Calculated properties

Task: estimate the a learned potential, harmonic, on a structure that the potential relaxed and DFT didn't result for germanium(IV) oxide (GeO2) in I-43m.
Answer: MLIP ratio of the top to the bottom of the first phonon gap (1 if gapless) 1.05, ZPE (MLIP) 82.4 meV atom⁻¹ and vibrational entropy at 298 K by a learned potential 56.1 J/(mol K)
In the lab, GeO2 (phase not stated) shows a standard entropy of 40 J/(mol K) (298 K).

Q: What does PET-MAD, harmonic, on a structure that the potential relaxed and DFT didn't give for Al2 S1 Te2 in Cc?
A: The MLIP ratio of the top to the bottom of the first phonon gap (1 if gapless) is 1.16, the ZPE (MLIP) is 38.6 meV atom⁻¹ and the vibrational entropy at 298 K by a learned potential is 166.0 J/(mol K).